First-principles data

Within phonons alone in r²SCAN, at 300 K, LaRu2Ga2B (P4/mmm) (spin-orbit: if heavy) is found to have a ρ_ph(300 K) from r2SCAN with any SOC correction of 26.60 μΩ-cm and a r2SCAN electron mean free path at 300 K, including any spin-orbit correction of 12.5 nm.